Computed values

DFT (r2SCAN) predicts that rhombohedral Tl2Ge(BO3)2 (R-3m) has a magnetic moment per formula unit of 0.00 μB.
DFT (r2SCAN) gives hexagonal molybdenum germanide (MoGe2) (P6222) a magnetic moment per formula unit of 0.00 μB.
DFT (r2SCAN) gives tetragonal intermetallic Au9Zn4 (I4/m) a magnetic moment per formula unit of 0.00 μB.
DFT (r2SCAN) gives monoclinic Zn3S2Cl2 (Pm) a magnetic moment per formula unit of 0.00 μB.
DFT (r2SCAN) gives monoclinic zirconium tantalum carbide (ZrTa2C2) (Cm) a magnetic moment per formula unit of 0.00 μB.
r2SCAN+rVV10 predicts that orthorhombic bismuth niobium oxide (BiNbO4) (Pnna) has a magnetic moment per formula unit of 0.00 μB.
DFT (r2SCAN) predicts that CsPbH (P4/nmm) has a magnetic moment per formula unit of 0.00 μB.
SCAN+rVV10 predicts that tetragonal USbBi (P4/nmm) has a magnetic moment per formula unit of 0.00 μB.
DFT (r2SCAN) gives tetragonal Co6GeSi (P4/mmm) a magnetic moment per formula unit of 8.89 μB.
DFT (r2SCAN) predicts that B1 AgCl has a magnetic moment per formula unit of 0.00 μB.
DFT (r2SCAN) predicts that rhombohedral Hf4O2N3 (R-3m) has a magnetic moment per formula unit of 0.00 μB.
vdW-DF-cx gives Fe5Ge (P-3m1) a magnetic moment per formula unit of 9.92 μB.
r2SCAN+U predicts that CoIn11Mo12O48 (Cm) has a magnetic moment per formula unit of 8.00 μB.
HISS predicts that monoclinic LiVSi2O6 (C2/c) (remark: other calculations of this phase find no net moment) has a magnetic moment per formula unit of 2.0 μB.
vdW-DF2 predicts that tetrataenite (NiFe) has a magnetic moment per formula unit of 3.39 μB.
r2SCAN+rVV10 gives triclinic La3CI5 (P-1) a magnetic moment per formula unit of 0.00 μB.